DFT (r2SCAN) gives tetragonal niobium iron phosphide (Nb₄FeP) in P4/mcc, #124 a total magnetic moment per atom of 0.21 μ_B/atom.
DFT (r2SCAN) gives orthorhombic Fe-Pt-Zn compound FePt₂Zn in Pmmm, #47 a total magnetic moment per atom of 0.95 μ_B/atom.
DFT (r2SCAN) gives the (110) tetragonal Sc-Co-Ga compound Sc₅CoGa₄ surface in P4/mmm, #123 (6.8 Å thin film) (remark: doubtful) a total magnetic moment per atom of 0.03 μ_B/atom.
DFT (r2SCAN) predicts that orthorhombic manganese palladium phosphide (Mn₂Pd₈P) in Immm, #71 has a total magnetic moment per atom of 0.00 μ_B/atom.
DFT (r2SCAN) predicts that cubic manganese aluminum chromium sulfide (MnAlCr₄S₈) in F4̄3m, #216 has a total magnetic moment per atom of 0.57 μ_B/atom.
DFT (r2SCAN) gives YCu4Au3O12 in Im-3 a total magnetic moment per atom of 0.00 μ_B/atom.
DFT (r2SCAN) gives monoclinic nickel gallium zirconium nitride (NiGa₂ZrN₄) in Cm, #8 (remark: the magnetic order is undecided) a total magnetic moment per atom of 0.25 μ_B/atom.
DFT (PBEsol) gives the (100) surface of GdAlO3 perovskite in Pnma (8.0 Å film) a total magnetic moment per atom of 1.40 μ_B/atom.
DFT (r2SCAN) predicts that tetragonal beryllium platinum sulfide (BePtS₂) in P4₂/mmc, #131 has a total magnetic moment per atom of 0.00 μ_B/atom.
DFT (r2SCAN) predicts that hexagonal Sc-Ni compound Sc₇Ni₃ in P6₃mc, #186 has a total magnetic moment per atom of 0.26 μ_B/atom.
DFT (r2SCAN) gives Ba3CoN2F in P4/mmm a total magnetic moment per atom of 0.00 μ_B/atom.
r²SCAN+U+rVV10 predicts that PbFeCl5 in C2/c has a total magnetic moment per atom of 0.00 μ_B/atom.
DFT (r2SCAN) predicts that monoclinic Fe-Al compound Fe₇Al₃ in C2/m, #12 has a total magnetic moment per atom of 1.72 μ_B/atom.
DFT (LDA) predicts that tetragonal barium yttrium manganese phosphide (BaYMn₄P₄) in P4/mmm, #123 (pressure: 3 GPa) has a total magnetic moment per atom of 0.65 μ_B/atom.
r²SCAN+rVV10 gives trigonal lithium plutonium bromide (Li₂PuBr₆) in P3̄1c, #163 a total magnetic moment per atom of 0.44 μ_B/atom.
DFT (r2SCAN) gives rhombohedral Cs₇CNI₆ in R3, #146 a total magnetic moment per atom of 0.00 μ_B/atom.
DFT (r2SCAN) predicts that Cu3Zn2Al3 in R-3m has a total magnetic moment per atom of 0.00 μ_B/atom.
DFT (r2SCAN) predicts that rhombohedral Zn₃B₂O₆ in R3̄c, #167 has a total magnetic moment per atom of 0.00 μ_B/atom.
DFT (r2SCAN) predicts that cubic Ag-Ti-In compound Ag₂TiIn in Fm3̄m, #225 has a total magnetic moment per atom of 0.00 μ_B/atom.
r²SCAN+rVV10 predicts that monoclinic O₂F in Cm, #8 has a total magnetic moment per atom of 0.00 μ_B/atom.
DFT (r2SCAN) gives monoclinic ZnCuP₂O₇ in C2, #5 a total magnetic moment per atom of 0.00 μ_B/atom.
DFT (r2SCAN) gives tetragonal CdBeGe₂As₄ in I4̄, #82 a total magnetic moment per atom of 0.00 μ_B/atom.
r²SCAN+U+rVV10 predicts that CdMnCl6 in R-3m has a total magnetic moment per atom of 0.00 μ_B/atom.
r²SCAN+U+rVV10 predicts that rhombohedral rubidium manganese indium bromide (Rb₃MnIn₃Br₈) in R3̄m, #166 has a total magnetic moment per atom of 0.33 μ_B/atom.